First-principles data

HSE06 run on CsYCr2O8 in P-3m1 finished: calculated electronic band gap = 4.00 eV
r2SCAN+rVV10 run on NaTl4Br5 in Immm finished: electron occupation of the 6s subshell per thallium atom = 1.9, mean energy of the filled thallium 6s states measured from the valence band edge = -3.92 eV, electron occupation of the 6p subshell per thallium atom = 0.8, electron occupation of the 4p subshell per bromine atom = 5.4, mean energy of the filled bromine 4p states measured from the valence band edge = -2.07 eV
r2SCAN run on Tl2BaCeF8 in Pmmm finished: distance to the convex hull = 25 meV per atom, E_coh = 4.79 eV/atom, crystallographic density Dx = 6.15 g/cm3, formation enthalpy with spin-orbit coupling = -3.327 eV/atom
r2SCAN run on Pd4SbP in Cmc2_1 finished: electron occupation of the 3p subshell per phosphorus atom = 3.5, occupied P 3p band center relative to the Fermi level = -5.30 eV
r2SCAN run on ZrIrGa5 in P4/mmm finished: ΔEf = -0.52 eV/atom
r2SCAN + spin-orbit coupling run on CdZn4Te4S in Imm2 finished: σ/τ at zero doping and T = 900 K = 0.00068 ×10¹⁸ per Ω m s
r2SCAN+U+rVV10 run on LiTl3Co2Cl8 in P-3m1 finished: θCW = -12 K
r2SCAN+rVV10 run on Dy3GaO6 in Cmc2_1 finished: crystallographic density Dx = 8.28 g/cm3, energy above the convex hull of competing phases = -5 meV per atom
r2SCAN run on TaMoNi6 in Pmm2 finished: plasma energy = 3.22 eV, rms electron group velocity at EF = 2.66 ×10⁵ m/s, ρ0λ product = 14.2 ×10⁻¹⁶ Ω m², ωp,min = 2.20 eV, maximum plasma frequency = 4.38 eV, figure of merit ρλ along the optimal transport axis = 7.77 ×10⁻¹⁶ Ω m²
r2SCAN run on SrPdTl2 in Cmcm finished: absorptive part of the interband relative permittivity at 0.5 eV = 56, absorptive part of the interband relative permittivity at 0.75 eV = 47, absorptive part of the interband relative permittivity at 1 eV = 38, absorptive part of the interband relative permittivity at 1.25 eV = 27, absorptive part of the interband relative permittivity at 1.5 eV = 16, absorptive part of the interband relative permittivity at 2 eV = 17
r2SCAN run on Zr2AuZn2 in C2/m finished: absorptive part of the interband relative permittivity at 3 eV = 11, absorptive part of the interband relative permittivity at 5 eV = 9.2
r2SCAN run on Y2Ir2Si2C in C2/m finished: calculated electronic band gap = 0.00 eV
Boltzmann equation in r2SCAN run on MgBe2H6 in P-31m, temperature: 300 finished: orientationally averaged κ_lat at 300 K from r2SCAN = 16.3 W/m·K, κ_lat along the lowest-conductivity axis (T = 300 K, BTE, r²SCAN) = 14.98 W/m·K, r2SCAN Boltzmann-transport lattice thermal conductivity anisotropy (highest/lowest direction) at 300 K = 1.27, mean relative spectral width of the phonon modes at 300 K from Boltzmann transport theory at the r²SCAN level = 3.21 %, proportion of κL due to wave-like phonon tunnelling at 300 K (Boltzmann equation, r2SCAN) = 2.66 %
r2SCAN run on PdPtS2 in Pmna finished: distance to the convex hull = 2 meV per atom, E_coh = 4.43 eV/atom, crystallographic density Dx = 8.09 g/cm3, formation enthalpy with spin-orbit coupling = -0.489 eV/atom
r2SCAN with HSE06 band edges run on Ba2Ti4O9F2 in C2/m, hydrogen at an interstitial site (H_i), under the most favorable growth conditions for the defect (remark: further charges may be stable) finished: ΔHf (EF = E_VBM + Eg/2) = -0.09 eV
r2SCAN run on Ca2Ta2O7 in P-1, in the Ca2V2O7 lattice finished: static dielectric constant ε0 = 9.0 [lab value: unstrained Ca2Ta2O7 (monoclinic weberite polytype): static permittivity = 22.6 (ceramic, microwave frequency, corrected for porosity)]
r2SCAN+rVV10 run on C10H6CaN4O4 in I4_1/amd finished: band gap pressure coefficient = -40.4 meV/GPa, calculated ∂Eg/∂(ln V) = 1.21 eV, calculated hydrostatic deformation potential of the lowest direct gap (dE/d ln V) = 1.22 eV, bulk modulus −V(∂P/∂V) = 30.0 GPa
HSE06 run on Mo2PtRh in Cmmm finished: calculated electronic band gap = 0.00 eV
r2SCAN run on Zr3Al2 in P4_2/mnm, (001) slab, top layer Al, then Zr and, on the other side, top layer 2 Zr, then Al finished: average surface energy = 1.92 J/m2, mean surface stress (fxx + fyy)/2 (tension positive) = 1.7 N/m
BEEF-vdW run on La4YAu5 in P4/mmm, (101) slab, film 14.4 angstroms in thickness finished: electronic DOS in a window of about ±0.2 eV centered on the Fermi energy = 0.919 states/eV per atom
r2SCAN run on SmCr4Al8 in I4/mmm finished: ΔEf = -0.31 eV/atom
r2SCAN run on Fe2Co2Ni3 in C2/m finished: ΔEf = -0.05 eV/atom
PBEsol run on LiCdPTe4 in I-4, -2.4% axial strain along [110] at fixed cross-section (remark: without LO-TO splitting) finished: highest optical phonon frequency at Γ = 355 cm⁻¹
r2SCAN run on TiSnPtS6 in Cm (remark: doubtful: it includes the strain energy of another functional's geometry) finished: ΔEf = -0.79 eV/atom
r2SCAN run on Rb2GaPu3O12 in C2/m finished: effective mass of electrons = 5.40 m_e
r2SCAN run on La3Y3Au4 in Amm2 (remark: elastically unstable) finished: stiffness coefficient c44 = -1.2 GPa, stiffness coefficient c55 = 20.1 GPa, stiffness coefficient c66 = 24.9 GPa
r2SCAN+U run on MnRhTiO6 in P-31c finished: magnetisation μ0M = 0.26 T, spin polarization ratio at the Fermi level = 100 %
HSE06 + spin-orbit coupling run on Al2GeTe in I-42d, electron transport finished: Seebeck coefficient at 900 K and a carrier concentration of 1e+18 cm⁻³ = -635 μV/K, Seebeck coefficient at 900 K and a carrier concentration of 1e+19 cm⁻³ = -438 μV/K, Seebeck coefficient at 900 K and a carrier concentration of 1e+20 cm⁻³ = -247 μV/K, Seebeck coefficient at 900 K and a carrier concentration of 1e+21 cm⁻³ = -105 μV/K
r2SCAN run on YHf2F11 in Ibam finished: vibrational free energy at 50 K = 51 meV per atom, vibrational free energy at 100 K = 49 meV per atom, vibrational free energy at 200 K = 37 meV per atom, vibrational free energy at 298 K = 15 meV per atom, vibrational free energy at 600 K = -89 meV per atom, vibrational free energy at 1000 K = -284 meV per atom
r2SCAN+rVV10 run on Cu2AlTe3 in Cc finished: D(EF) with spin-orbit interaction = 0.41 per eV per atom
r2SCAN+rVV10 run on CsInNpSe3 in P2_1/m finished: density of states at the Fermi level = 0.28 per eV per atom
r2SCAN run on Zr6Al2P in P-62m finished: stiffness coefficient c11 = 196 GPa, stiffness coefficient c12 = 61.9 GPa, stiffness coefficient c13 = 100 GPa, stiffness coefficient c33 = 157 GPa, stiffness coefficient c44 = 78.8 GPa